r2SCAN + SOC predicts that hexagonal Sb2Te (space group P-3m1) (remark: The undoped crystal's own electrons and holes change the coefficient by 10 μV/K or more up to 10¹⁹ per cm³ at 300 K, up to 10²⁰ at 600 K and up to 10²⁰ at 900 K, and the second set's often at heavier doping and lower temperature too. Those values, of which some even have their sign reversed, hang on the gap, and on giving electrons and holes the same relaxation time. r2SCAN usually makes a gap too narrow) has a undoped Seebeck coefficient (300 K) of 39 μV/K, a undoped Seebeck coefficient (600 K) of 13 μV/K and a undoped Seebeck coefficient (900 K) of -7 μV/K.
r2SCAN + SOC gives Rb3As (space group #194) (remark: The undoped crystal's own electrons and holes change the coefficient by 10 μV/K or more up to 10¹⁹ per cm³ at 300 K, up to 10²⁰ at 600 K and up to 10²¹ at 900 K, and the second set's often at heavier doping and lower temperature too. Those values, of which some even have their sign reversed, hang on the gap, and on giving electrons and holes the same relaxation time. r2SCAN usually makes a gap too narrow. HSE06 gives these bands a gap of 0.39 eV) a undoped Seebeck coefficient (a, 300 K) of -239 μV/K, a undoped Seebeck coefficient (a, 600 K) of -146 μV/K, a undoped Seebeck coefficient (a, 900 K) of -126 μV/K, a undoped Seebeck coefficient (c, 300 K) of -272 μV/K, a undoped Seebeck coefficient (c, 600 K) of -148 μV/K and a undoped Seebeck coefficient (c, 900 K) of -128 μV/K.
r2SCAN + SOC predicts that BaSr3Bi4O12 (space group P1) (remark: The undoped crystal's own electrons and holes change the coefficient by 10 μV/K or more up to 10¹⁸ per cm³ at 600 K and up to 10¹⁹ at 900 K, and the second set's often at heavier doping and lower temperature too. Those values, of which some even have their sign reversed, hang on the gap, and on giving electrons and holes the same relaxation time. r2SCAN usually makes a gap too narrow. HSE06 gives these bands a gap of 0.96 eV) has a undoped Seebeck coefficient (best conducting, 300 K) of -176 μV/K, a undoped Seebeck coefficient (best conducting, 600 K) of -151 μV/K, a undoped Seebeck coefficient (best conducting, 900 K) of -138 μV/K, a undoped Seebeck coefficient (second, 300 K) of -382 μV/K, a undoped Seebeck coefficient (second, 600 K) of -118 μV/K and a undoped Seebeck coefficient (second, 900 K) of -88 μV/K.
HSE06 + SOC gives K2SrCdSb2 (space group #26) a undoped Seebeck coefficient (600 K) of -361 μV/K and a undoped Seebeck coefficient (900 K) of -262 μV/K.
r2SCAN + SOC predicts that Ba4As2S (space group #122) has a undoped Seebeck coefficient (a, 900 K) of -374 μV/K and a undoped Seebeck coefficient (c, 900 K) of -436 μV/K.
r2SCAN + SOC gives CaIr2B2 (space group Fddd) (remark: The undoped crystal's own electrons and holes change the coefficient by 10 μV/K or more up to 10²¹ per cm³ at 300 K, up to 10²¹ at 600 K and up to 10²¹ at 900 K, and the second set's often at heavier doping and lower temperature too. Those values hang on the overlap, and on giving electrons and holes the same relaxation time. r2SCAN can close a real gap. HSE06 gives these bands no gap) a undoped Seebeck coefficient (300 K) of 11 μV/K, a undoped Seebeck coefficient (600 K) of 23 μV/K and a undoped Seebeck coefficient (900 K) of 30 μV/K.
HSE06 + SOC gives InS (space group P-6m2) a undoped Seebeck coefficient (a, 900 K) of -790 μV/K.
r2SCAN + SOC predicts that monoclinic NiP2 (remark: The undoped crystal's own electrons and holes change the coefficient by 10 μV/K or more up to 10¹⁹ per cm³ at 600 K and up to 10²⁰ at 900 K, and the second set's often at heavier doping and lower temperature too. Those values, of which some even have their sign reversed, hang on the gap, and on giving electrons and holes the same relaxation time. r2SCAN usually makes a gap too narrow) has a undoped Seebeck coefficient (best conducting, 300 K) of -322 μV/K, a undoped Seebeck coefficient (best conducting, 600 K) of -219 μV/K, a undoped Seebeck coefficient (best conducting, 900 K) of -165 μV/K, a undoped Seebeck coefficient (second, 300 K) of -456 μV/K, a undoped Seebeck coefficient (second, 600 K) of -237 μV/K and a undoped Seebeck coefficient (second, 900 K) of -203 μV/K.
HSE06 + SOC predicts that Sr2MgBi2 (space group #36) has a undoped Seebeck coefficient (a, 300 K) of -595 μV/K, a undoped Seebeck coefficient (a, 600 K) of -339 μV/K, a undoped Seebeck coefficient (a, 900 K) of -252 μV/K, a undoped Seebeck coefficient (b, 600 K) of -186 μV/K and a undoped Seebeck coefficient (b, 900 K) of -44 μV/K.
HSE06 + SOC gives Sr3Al2P4 (space group #15) a undoped Seebeck coefficient (best conducting, 900 K) of 588 μV/K, a undoped Seebeck coefficient (second, 900 K) of -260 μV/K and a undoped Seebeck coefficient (third, 900 K) of -341 μV/K.
r2SCAN + SOC predicts that RuPS (space group P21/c) (remark: The undoped crystal's own electrons and holes change the coefficient by 10 μV/K or more up to 10¹⁸ per cm³ at 600 K and up to 10¹⁹ at 900 K, and the second set's often at heavier doping and lower temperature too. Those values hang on the gap, and on giving electrons and holes the same relaxation time. r2SCAN usually makes a gap too narrow. HSE06 gives these bands a gap of 1.23 eV) has a undoped Seebeck coefficient (best conducting, 600 K) of 187 μV/K, a undoped Seebeck coefficient (best conducting, 900 K) of 46 μV/K, a undoped Seebeck coefficient (second, 600 K) of 331 μV/K, a undoped Seebeck coefficient (second, 900 K) of 338 μV/K, a undoped Seebeck coefficient (third, 600 K) of -234 μV/K and a undoped Seebeck coefficient (third, 900 K) of -121 μV/K.
HSE06 + SOC predicts that ordered GeTe0.5S0.5 (space group #11) has a undoped Seebeck coefficient (600 K) of 224 μV/K and a undoped Seebeck coefficient (900 K) of 162 μV/K.
r2SCAN + SOC predicts that Ag3NbSe2S2 (space group Cmm2) has a undoped Seebeck coefficient (a, 900 K) of 453 μV/K, a undoped Seebeck coefficient (b, 900 K) of 551 μV/K and a undoped Seebeck coefficient (c, 900 K) of 477 μV/K.
r2SCAN + SOC gives Rb3Au3Sb2 (space group #166) (remark: The undoped crystal's own electrons and holes change the coefficient by 10 μV/K or more up to 10¹⁸ per cm³ at 900 K, and the second set's often at heavier doping and lower temperature too. Those values hang on the gap, and on giving electrons and holes the same relaxation time. r2SCAN usually makes a gap too narrow. HSE06 gives these bands a gap of 1.46 eV) a undoped Seebeck coefficient (900 K) of -317 μV/K.
r2SCAN + SOC predicts that InGaTe3 (space group #9) (remark: The undoped crystal's own electrons and holes change the coefficient by 10 μV/K or more up to 10¹⁸ per cm³ at 900 K, and the second set's often at heavier doping and lower temperature too. Those values hang on the gap, and on giving electrons and holes the same relaxation time. r2SCAN usually makes a gap too narrow. HSE06 gives these bands a gap of 1.18 eV) has a undoped Seebeck coefficient (600 K) of -95 μV/K and a undoped Seebeck coefficient (900 K) of -127 μV/K.
r2SCAN + SOC predicts that Hg2GeSe4 (space group #82) (remark: The undoped crystal's own electrons and holes change the coefficient by 10 μV/K or more up to 10¹⁹ per cm³ at 900 K, and the second set's often at heavier doping and lower temperature too. Those values hang on the gap, and on giving electrons and holes the same relaxation time. r2SCAN usually makes a gap too narrow. HSE06 gives these bands a gap of 1.14 eV) has a undoped Seebeck coefficient (a, 600 K) of -453 μV/K, a undoped Seebeck coefficient (a, 900 K) of -301 μV/K, a undoped Seebeck coefficient (c, 600 K) of -441 μV/K and a undoped Seebeck coefficient (c, 900 K) of -294 μV/K.